Simulation summary

Task: estimate the r²SCAN shifted to the HSE06 gap result for LiLa2IrO6 (P21/c, no. 14).
Answer: calculated blueshift of the absorption onset from the bandgap 0.06 eV, energy at which direct absorption first reaches 10 per micrometre 1.70 eV, α_direct at λ = 589 nm 20 per μm and photovoltaic efficiency limit of a 0.5 μm film from direct optical transitions 26.0 %

Task: estimate the DFT-r2SCAN result for Cu12Au3Zn (P4/mmm).
Answer: ΔE_f -0.04 eV/atom

Task: estimate the DFT-r2SCAN result for a-HfO2 with a crystalline Hf3W metal gate, with 2 O/nm² at the interface (remark: a learned potential made the glass; this method failed its lab check).
Answer: metal gate effective work function 3.602 eV

Task: estimate the DFT (LDA) result for YBi (Pm-3m, no. 221) (at the lattice parameters of ScBi).
Answer: density of states within about 0.2 eV of the Fermi energy 1.097 states/eV per atom

Task: estimate the WC result for LaCuGa3 (I4mm) (+2% uniaxial strain along [110], other dimensions held).
Answer: density of states within about 0.2 eV of the Fermi energy 0.335 states/eV per atom, elastic strain energy 3.287 meV/atom and stress along the uniaxial loading direction (positive for tension) 2.704 GPa

Task: estimate the r²SCAN+rVV10 result for CoSi2(111)/NaNO3(0001) (remark: this method failed a lab check: work of separation).
Answer: W_sep 1.01 J/m2

Task: estimate the r²SCAN+U+rVV10 shifted to the HSE06 gap result for Mn3In2Cl8 (C2/m, no. 12).
Answer: refractive index in the long-wavelength limit 1.90, electronic part of the relative permittivity (ε_el) 3.60, n(589 nm) 1.96, optical birefringence (λ → ∞) 0.044, Δn at 589 nm 0.048 and V_d 21

Q: What does optB88-vdW give for a 2D sheet of PtO2?
A: The calculated smallest valence-to-conduction band gap at the same k-point is 2.111 eV.

Q: What does DFT-r2SCAN give for Mg4NiIn (C2/c)?
A: The (ρλ)_max (worst transport axis) is 19.9 ×10⁻¹⁶ Ω m².

Q: What does r²SCAN+U give for Sr2NiWO6 (I4/m)?
A: The magnetization M is 0.00 μB/atom.

Q: What does DFT-r2SCAN give for Mg3Ni7As4 (C2/m, no. 12)?
A: The V/N is 13.7 A^3/atom.

Task: estimate the r²SCAN+D4 result for a neutral vacant S site (VS) (site 4 of 4) in Mg2Zn3S4Se (Imm2, no. 44) (30-atom supercell, referenced to the pure elements) (remark: doubtful: it includes the strain energy of another functional's geometry).
Answer: formation enthalpy 4.40 eV

Q: What does DFT-r2SCAN give for Pd2AgAu3 (Fddd, no. 70)?
A: The D(E_F) with spin-orbit interaction is 0.31 per eV per atom.

Q: What does r²SCAN with HSE06 band edges give for S on the O site (SO) in magnesite (MgCO3) (R-3c, no. 167) (remark: further charges may be stable)?
A: The E_ZPL (electron capture, initial charge +1) is 5.42 eV, the lattice relaxation energy for electron capture by the +1 charge state is 1.08 eV, the average phonon energy for electron capture in charge state +1 is 101 meV, the lower bound on the Huang–Rhys factor S for electron capture in charge state +1 is 10.7 and the PL peak position for radiative electron capture by the +1 charge state is 4.34 eV.

Q: What does DFT-r2SCAN give for a defect pair of In on the Zn site and Cl on the Se site (InZn–ClSe) in ZnSe?
A: The metastable double donor level (2+/+) above E_v is 1.21 eV and the metastable donor level (+/0) above E_v is 1.22 eV.

Task: estimate the DFT-HSE06 result for a defect pair of C on the B site and C on the B site (CB–CB) in hexagonal BN (remark: shallow levels aren't counted).
Answer: maximum stable defect charge q 2 e and lowest stable charge state q_min -1 e

Q: What does DFT-r2SCAN give for CoFeS4 (P2/m, no. 10)?
A: The bulk modulus is 134 GPa.

Task: estimate the DFT-HSE06 result for RuOClF (Imm2, no. 44).
Answer: calculated E_gap 2.22 eV

Task: estimate the r²SCAN+rVV10 result for C4H6O6 (P-1, no. 2).
Answer: C45 -15.4 GPa, C46 -9.0 GPa and C56 16.1 GPa

Q: What does DFT-r2SCAN give for CaZnF4 (Cmc21)?
A: The modulus of elasticity in shear is 24.3 GPa, the Young's modulus is 65.9 GPa, the Poisson coefficient is 0.35, the ρ_calc is 3.93 g cm⁻³, the K is 72.4 GPa and the universal anisotropy is 1.6.

Q: What does DFT-r2SCAN give for Ca2Pd6As2P3 (I4/mmm, no. 139)?
A: The plasma frequency is 4.34 eV, the √⟨v_F²⟩ is 5.61 ×10⁵ m/s, the ρ_0 × λ is 15.0 ×10⁻¹⁶ Ω m², the minimum plasma energy ħω_p is 3.75 eV, the largest intraband plasma frequency is 4.60 eV and the ρλ product along the best axis is 13.1 ×10⁻¹⁶ Ω m².

Q: What does WC give for KBr3 (R-3m)?
A: The C11 is 11.24 GPa, the C12 is 12.07 GPa, the C13 is 12.65 GPa, the C33 is 27.40 GPa and the C44 is -0.01 GPa.

Q: What does vdW-DF-cx give for Na2BaBi3TcO13 (R3, no. 146)?
A: The V/N is 16.2 A^3/atom.

Task: estimate the DFT-r2SCAN result for Ce3NbO4S3 (Pbam, no. 55).
Answer: cohesive energy of the solid 6.47 eV/atom and ρ_calc 5.66 g cm⁻³